DFT results

YNbRh$_2$Sb$_2$ [Pmn2$_1$]; DFT (r2SCAN); dimensionless Fröhlich coupling strength for electrons: 0.361; electron polaron binding energy: 9.9 meV; electron-polaron mass m$_{pol}$: 0.85 m0; Fröhlich coupling constant α for holes: 0.351; hole polaron binding energy: 9.5 meV; polaron mass for holes: 0.71 m0
Ag$_4$InF$_7$ [P$\bar{1}$]; DFT (r2SCAN); dimensionless Fröhlich coupling strength for electrons: 4.41; electron polaron binding energy: 115 meV; electron-polaron mass m$_{pol}$: 1.8 m0; Fröhlich coupling constant α for holes: 15.3; average ħω_LO: 25 meV
GaSi$_3$C$_3$N [Pm]; DFT (r2SCAN); dimensionless Fröhlich coupling strength for electrons: 0.457; electron polaron binding energy: 50 meV; electron-polaron mass m$_{pol}$: 0.47 m0; Fröhlich coupling constant α for holes: 0.691; hole polaron binding energy: 76 meV; polaron mass for holes: 1.0 m0
IrN$_2$ [P2$_1$/c]; DFT (r2SCAN); dimensionless Fröhlich coupling strength for electrons: 0.057; electron polaron binding energy: 4.2 meV; electron-polaron mass m$_{pol}$: 1.6 m0; Fröhlich coupling constant α for holes: 0.028; hole polaron binding energy: 2.1 meV; polaron mass for holes: 0.44 m0
Tb$_3$CuSnS$_7$ [P6$_3$]; DFT (r2SCAN); dimensionless Fröhlich coupling strength for electrons: 1.40; electron polaron binding energy: 46 meV; electron-polaron mass m$_{pol}$: 0.97 m0; Fröhlich coupling constant α for holes: 1.56; hole polaron binding energy: 51 meV; polaron mass for holes: 1.3 m0
ScSiSe$_3$ [R$\bar{3}$]; r2SCAN+rVV10 and r2SCAN; dimensionless Fröhlich coupling strength for electrons: 1.03; electron polaron binding energy: 36 meV; electron-polaron mass m$_{pol}$: 1.3 m0; Fröhlich coupling constant α for holes: 1.48; hole polaron binding energy: 53 meV; polaron mass for holes: 2.7 m0
NdGeBO5 [P21/c]; DFT (r2SCAN); dimensionless Fröhlich coupling strength for electrons: 2.07; electron polaron binding energy: 146 meV; electron-polaron mass m$_{pol}$: 0.78 m0; Fröhlich coupling constant α for holes: 8.42; average ħω_LO: 69 meV
SrYO(BO3) [Pnma]; DFT (r2SCAN); dimensionless Fröhlich coupling strength for electrons: 2.62; electron polaron binding energy: 164 meV; electron-polaron mass m$_{pol}$: 0.96 m0; Fröhlich coupling constant α for holes: 7.83; average ħω_LO: 60 meV
LiBO$_2$ [P2$_1$/c]; DFT (r2SCAN); dimensionless Fröhlich coupling strength for electrons: 1.93; electron polaron binding energy: 206 meV; electron-polaron mass m$_{pol}$: 0.93 m0; Fröhlich coupling constant α for holes: 4.45; hole polaron binding energy: 472 meV; average ħω_LO: 103 meV
Bi$_2$Sn$_2$S$_5$ [P$\bar{3}$m1]; r2SCAN+rVV10 and r2SCAN; dimensionless Fröhlich coupling strength for electrons: 0.800; electron polaron binding energy: 19 meV; electron-polaron mass m$_{pol}$: 0.32 m0; average ħω_LO: 24 meV
Ca$_2$BiNbO$_6$ [Cmc2$_1$]; DFT (r2SCAN); dimensionless Fröhlich coupling strength for electrons: 3.33; electron polaron binding energy: 190 meV; Fröhlich coupling constant α for holes: 7.31; average ħω_LO: 55 meV
SrZn$_2$O$_3$ [Immm]; DFT (r2SCAN); dimensionless Fröhlich coupling strength for electrons: 1.68; electron polaron binding energy: 97 meV; electron-polaron mass m$_{pol}$: 0.42 m0; Fröhlich coupling constant α for holes: 3.90; hole polaron binding energy: 232 meV; average ħω_LO: 56 meV
Sr$_2$HfO$_4$ [P4$_2$/ncm]; DFT (r2SCAN); dimensionless Fröhlich coupling strength for electrons: 2.58; electron polaron binding energy: 175 meV; electron-polaron mass m$_{pol}$: 1.1 m0; average ħω_LO: 65 meV
LaBiCu$_2$O$_2$Se$_2$ [P4mm]; DFT (r2SCAN); dimensionless Fröhlich coupling strength for electrons: 0.827; electron polaron binding energy: 23 meV; electron-polaron mass m$_{pol}$: 0.23 m0; Fröhlich coupling constant α for holes: 2.23; hole polaron binding energy: 64 meV; polaron mass for holes: 2.3 m0
Ho2O2(SO4) [C2/c]; DFT (r2SCAN); dimensionless Fröhlich coupling strength for electrons: 3.54; electron polaron binding energy: 209 meV; electron-polaron mass m$_{pol}$: 2.5 m0; Fröhlich coupling constant α for holes: 6.47; average ħω_LO: 56 meV
AgAsO$_3$ [C2/m]; DFT (r2SCAN); dimensionless Fröhlich coupling strength for electrons: 1.22; electron polaron binding energy: 66 meV; electron-polaron mass m$_{pol}$: 0.36 m0; Fröhlich coupling constant α for holes: 3.02; hole polaron binding energy: 177 meV; average ħω_LO: 54 meV